Simulation summary

SiO2 (110) (I-42d) on BaSi2O5 (100) by r2SCAN+rVV10 → shortest interatomic distance across the interface 1.65 angstrom
TaAs (101) on Cu2MgSiS4 (110) by r2SCAN+rVV10 → shortest interatomic distance across the interface 2.29 angstrom, dipole potential step across the interface 0.20 eV
Fm-3m PaAs(100) on P-3m1 SrMg2Sb2(0001) by r2SCAN+rVV10 → shortest interatomic distance across the interface 2.61 angstrom, dipole potential step across the interface 0.08 eV
TaN (10-10) (P-6m2) on hexagonal CuAlO2 (10-10) by r2SCAN+rVV10 → shortest interatomic distance across the interface 2.11 angstrom, dipole potential step across the interface 0.70 eV
Cu3NbS4 (110) on CaF2 (110) by r2SCAN+rVV10 → shortest interatomic distance across the interface 1.92 angstrom
V3Sb (100) on PbS (100) by r2SCAN+rVV10 → shortest interatomic distance across the interface 2.23 angstrom, dipole potential step across the interface -0.67 eV
Fd-3m ZnAl2O4(111) on Pnma NdBO3(011) by r2SCAN+rVV10 → shortest interatomic distance across the interface 1.78 angstrom
TiW (111) [bcc (111)] on CaZn2P2 (0001) by r2SCAN+rVV10 → shortest interatomic distance across the interface 2.44 angstrom, dipole potential step across the interface -0.90 eV
P63mc InN(0001)B on P21/m V2O5(001), fit 2 by r2SCAN+rVV10 → shortest interatomic distance across the interface 2.23 angstrom
BeF2 (10-10) on monoclinic HfO2 (10-1) by r2SCAN+rVV10 → shortest interatomic distance across the interface 1.57 angstrom
Fm-3m Co2FeAl(110) on F-43m GaN(110) by r2SCAN+rVV10 → shortest interatomic distance across the interface 1.95 angstrom, dipole potential step across the interface 0.26 eV
NbAs2 (001) on SrCN2 (01-12) by r2SCAN+rVV10 → shortest interatomic distance across the interface 2.17 angstrom, dipole potential step across the interface 2.25 eV
I4/mmm TiAl3(001) on P63/mmc WSe2(0001) by r2SCAN+rVV10 → shortest interatomic distance across the interface 2.61 angstrom, dipole potential step across the interface 0.07 eV
Zr (10-10) on Si2N2O (110) by r2SCAN+rVV10 → shortest interatomic distance across the interface 2.13 angstrom, dipole potential step across the interface -0.56 eV
Fd-3m SrPd2(111) on Fm-3m Rb2Se(111) by r2SCAN+rVV10 → shortest interatomic distance across the interface 2.50 angstrom, dipole potential step across the interface 2.04 eV
P41212 SiO2(100) on P-4m2 AlInP2(100) [zincblende (110)] by r2SCAN+rVV10 → shortest interatomic distance across the interface 1.67 angstrom